compound & space group & functional & result \\
\hline
CoCrP2 & P21/m & r²SCAN & volume of the unit cell 93.04 Å³; number of formula units Z 2; volume per atom 11.63 Å³ \\
As1 O4 Rh1 & #65 & HSE06 & volume of the unit cell (12 atoms) 116.8 Å³ \\